Simulation summary

Calculations on Ag<sub>2</sub>IrLa<sub>3</sub> (Cmmm, no. 65) with DFT (r2SCAN) yield a ρλ product along the least favorable axis of 22.4 ×10⁻¹⁶ Ω m². With r2SCANh, we obtain for Eu<sub>3</sub>S<sub>4</sub> (I-43d, no. 220) an E<sub>f</sub> of -2.1 eV atom⁻¹. With DFT (r2SCAN), we obtain for Sr4Ag2Ga (R-3m) a mean ε2 over 800–2500 nm (interband only, no Drude term) of 36. Calculations on N substituting for O in monoclinic La<sub>2</sub>SiO<sub>5</sub> (site 4e at 0.29 0.07 0.37) with r2SCAN with HSE06 band edges yield a no-phonon line energy for electron trapping by the defect in charge state 0 of 4.20 eV, an E<sub>rel</sub> (e⁻ capture at q = 0) of 1.22 eV, a mean phonon energy of the q → q − 1 electron-capture transition with q = 0 of 57 meV, a lower limit on the Huang–Rhys factor for electron capture by a center of charge 0 of 21.4, a classical ΔE<sub>b</sub> for nonradiative electron capture at charge 0 of 1.81 eV and a free-to-bound emission peak (radiative electron capture, initial q = 0) of 2.97 eV. With r2SCAN+rVV10, we obtain for GeSbP (Pm, no. 6) (at 300 K) a κ<sub>ph</sub> of 11 W/(m·K), a phonon thermal conductivity of the isotopically pure crystal of 11 W/(m·K), a polycrystalline lattice thermal conductivity (100 nm grain size) of 5.4 W/(m·K), a thermal diffusivity α (lattice only) of 7.2 mm²/s, a volumetric specific heat at constant volume of 1.49 MJ/(m³ K) and a heat-capacity-weighted anharmonic phonon linewidth as a percentage of frequency of 0.52. Calculations on GaAuTe<sub>2</sub> (I-42d, no. 122) (+3.6% uniaxial strain along [110]) with DFT (r2SCAN) yield an average volume per atom of 30 Å³ per atom. With DFT (PBEsol), we obtain for Al<sub>4</sub>CuRu (R-3m, no. 166) a calculated bandgap energy of 0.0 eV. With hybrid DFT (HSE06), we obtain for a Zr<sub>6</sub>O<sub>11</sub>(010) slab (Pmm2, no. 25) (Zr<sub>3</sub>O<sub>5</sub>-terminated, with Zr<sub>3</sub>O<sub>6</sub> beneath, from the bulk band edges) a surface electron affinity of 2.1 eV.